{"formula": "YScTe2", "sg": "No. 51", "xc": "DFT (r2SCAN)", "volume of the conventional unit cell [Å³]": 222.2, "number of formula units Z": 2}
{"formula": "Nb3VO10", "sg": "No. 1", "xc": "PET-OMAD-S (machine-learned potential)", "volume of the conventional unit cell [Å³]": 187.8, "number of formula units Z": 1}
{"formula": "SnGeTe2", "sg": "No. 6", "xc": "DFT (r2SCAN)", "volume of the conventional unit cell [Å³]": 123.6, "number of atoms in the cell": 4}
{"formula": "CuAlTe2", "sg": "No. 166", "xc": "DFT (PBEsol)", "volume of the conventional unit cell (hexagonal axes, Z = 3) [Å³]": 260.2}